Calculated properties

formula, symmetry, functional, remark, result
Na3La2AcTe6, "C2/m, #12", PET-OMat-S (machine-learned potential), -, unit cell volume (Z = 2) 862.4 Å³; volume per atom 35.93 Å³
cotunnite-type SnCl2, Pnma, optB86b-vdW, -, unit-cell volume (Z = 4) 310.4 Å³
Aurivillius-phase Bi2W2O9, "Pbcn, #60", r2SCAN+rVV10, -, unit cell volume 690.0 Å³; number of atoms in the cell 52
PdSn, "P21/m, #11", r2SCAN, -, unit cell volume (Z = 2) 76.02 Å³; volume per atom 19.01 Å³
La3Ti2Ge2Si2N11, "P42bc, #106", r2SCAN, -, unit cell volume 1122 Å³; number of atoms in the cell 80; volume per atom 14.02 Å³
La2STe2, "Cmc21, #36", PBEsol, -, cell volume (20 atoms) 639.9 Å³
InAl5N6, "P31m, #157", r2SCAN, -, unit-cell volume (Z = 1) 133.6 Å³
Sc4AlInN6, "C2, #5", PBE, -, unit cell volume (24 atoms) 270.6 Å³; volume per atom 11.28 Å³
Sr3Al2As4, "C2/c, #15", r2SCAN, -, volume of the conventional unit cell (36 atoms) 970.6 Å³
HgCu, "P-6m2, #187", LDA, -, cell volume (Z = 1) 31.93 Å³
Pt3Pd2Cu, "P-3m1, #164", PBEsol, -, unit cell volume (Z = 1) 85.69 Å³; volume per atom 14.28 Å³
HoCoC, "P42/mmc, #131", r2SCAN, -, unit cell volume (6 atoms) 89.64 Å³
orthorhombic KCNS, -, PET-OMat-S (machine-learned potential), -, unit cell volume (16 atoms) 356.0 Å³
ZrTaIr2, Pm, r2SCAN, -, conventional cell volume (Z = 1) 69.09 Å³
Hf2RuIr, "Fm-3m, #225", r2SCAN, doubtful, conventional cell volume (16 atoms) 273.4 Å³
Fe3Co3Pt2Ni2, "Pm, #6", PBEsol, -, unit cell volume 118.2 Å³; number of atoms in the cell 10; volume per atom 11.82 Å³
BiTe3, "R3m, #160", PBEsol, -, "unit cell volume (hexagonal axes, 12 atoms) 377.6 Å³; volume per atom 31.47 Å³"
Mn3NiH, "P-4m2, #115", r2SCAN, -, cell volume V (5 atoms) 54.30 Å³; volume per atom 10.86 Å³
Cs2Tl7I9, "C2/m, #12", PBE, -, unit cell volume (36 atoms) 2729 Å³
BaSr2Sc2O6, "I4/mmm, #139", PBEsol, -, unit cell volume 339.9 Å³; number of formula units Z 2
Hf2AuAg, "Pmma, #51", r2SCAN, -, unit-cell volume (8 atoms) 153.4 Å³; volume per atom 19.17 Å³
potassium nickel trichloride, "Pm-3m, #221", r2SCAN, not the ground state; doubtful, unit cell volume 105.3 Å³; number of atoms in the cell 5; volume per atom 21.05 Å³
Hf3Ti2Se10, C2/m, HSE06+D3, -, unit cell volume 727.9 Å³; number of atoms in the cell 30
Mo3Rh2Pt, "P3m1, #156", mBEEF, -, volume of the unit cell (6 atoms) 87.80 Å³
AgAl6, "C2/m, #12", r2SCAN+SOC, -, cell volume (Z = 2) 226.6 Å³
Sc4PdPt2Ga, "R-3m, #166", HSE06, -, conventional cell volume (hexagonal axes) 433.7 Å³; number of formula units Z 3; volume per atom 18.07 Å³
HgZn3S4, P3m1, r2SCAN, -, unit cell volume (8 atoms) 168.4 Å³
Ba3SrBi4O10, "Pmc21, #26", PBEsol, -, cell volume V 736.7 Å³; number of formula units Z 2
tungsten phosphide, "I41md, #109", PBE, -, volume of the conventional unit cell (8 atoms) 117.5 Å³
zirconium nickel tin half-Heusler, -, r2SCAN, -, unit cell volume 228.6 Å³; number of atoms in the cell 12
Sc2AgF8, "C2/m, #12", r2SCAN, -, unit cell volume 278.0 Å³; number of atoms in the cell 22
MgHfN2, Fdd2, SevenNet-0+D3(BJ) (machine-learned potential), -, conventional cell volume 447.0 Å³; number of atoms in the cell 32